[rVV10] Hf2ZrTiSe8 (hafnium zirconium titanium selenide) (No. 10): unit-cell volume = 300.7 Å³, number of formula units Z = 1
[SevenNet-l3i5 (machine-learned potential)] Cd3InGaO6 (cadmium indium gallium oxide) (No. 160): cell volume V (hexagonal axes, Z = 3) = 492.9 Å³
[r²SCAN] Rh3AuZn4 intermetallic (No. 47): cell volume (8 atoms) = 110.4 Å³
[DFT-LDA] ZrCuAl intermetallic (No. 194): cell volume V (Z = 2) = 96.22 Å³